Simulation summary

RuCr<sub>2</sub> (space group No. 227); PBEsol; elastic shear modulus: 136 GPa; elastic modulus: 354 GPa
AuAg<sub>2</sub>Mg<sub>4</sub> (space group No. 166); r²SCAN; average partial charge on magnesium by Bader partitioning: 1.51 e; average partial charge on silver by Bader partitioning: -1.95 e; average partial charge on gold by Bader partitioning: -2.16 e
Pt<sub>2</sub>Ga<sub>3</sub> on top of In<sub>2</sub>AsP(110); r2SCAN with HSE06 band edges (remark: this method failed its lab check); Schottky barrier Φ<sub>n</sub>: 0.05 eV; Schottky barrier Φ<sub>p</sub>: 0.71 eV
SnLi<sub>2</sub>Se<sub>3</sub> (space group No. 9), tin monovacancy, in the growth environment that most promotes this defect; r2SCAN+rVV10 with HSE06 band edges; E<sub>form</sub> at the VBM (q = +2): 0.40 eV; E<sub>form</sub> at the VBM (q = +1): 0.86 eV; E<sub>form</sub> at the VBM (q = 0): 1.78 eV; E<sub>form</sub> at the VBM (q = -1): 3.49 eV; E<sub>form</sub> at the VBM (q = -2): 4.73 eV
PmPr<sub>2</sub>Cs<sub>3</sub>S<sub>6</sub> (space group No. 12), promethium monovacancy, in the growth environment that most promotes this defect; r2SCAN+rVV10 with HSE06 band edges (remark: further charges may be stable); E<sub>form</sub> at the VBM (q = -3): 7.68 eV
AlZnPdTi (space group No. 216); HSE03+SOC; average volume per atom: 14.9 Å³ per atom
low-barium disilicate, neodymium substitutional on barium; r2SCAN with HSE06 band edges (remark: further charges may be stable); number of unpaired spins in the +1 charge state (4f electrons not counted): 0.00; number of unpaired spins in the 0 charge state (4f electrons not counted): 1
BaCu<sub>2</sub>P<sub>2</sub>O<sub>8</sub> (space group No. 2); r²SCAN; K/G: 1.96; v<sub>l</sub>: 4.85 km s⁻¹; transverse acoustic velocity: 2.67 km s⁻¹; average speed of sound: 2.98 km s⁻¹; Debye characteristic temperature: 368 K; minimum lattice thermal conductivity κ<sub>min</sub>: 0.98 W/(m·K)
magnesium ditelluride (MgTe<sub>2</sub>) (space group No. 58); r2SCANh; theoretical energy gap: 1.57 eV
SnFe<sub>8</sub>Zr<sub>3</sub> (space group No. 160); r2SCAN+SOC; orbital contribution to the Sn magnetic moment with spins oriented along the c axis: 0.004 μ_B
MnGdCsTe<sub>3</sub> (space group No. 63); r2SCAN+rVV10; Cs-site V<sub>zz</sub>: 3.31 ×10²¹ V/m²; cesium electric field gradient (EFG) asymmetry parameter: 0.37; magnitude of the Cs quadrupole coupling constant: 0.275 MHz; highest Cs NQR frequency: 0.058 MHz; Gd-site V<sub>zz</sub>: 4.85 ×10²¹ V/m²; gadolinium electric field gradient (EFG) asymmetry parameter: 0.06
monoclinic HfO2 (space group P21/c), Ba on Hf's site next to Ba on Hf's site; r²SCAN (remark: Ba_Hf–Ba_Hf(-2) has rearranged away from the named sites); metastable charge-state transition level (-/2-) referenced to the VBM: 0.67 eV; metastable charge-state transition level (2-/3-) referenced to the VBM: 1.46 eV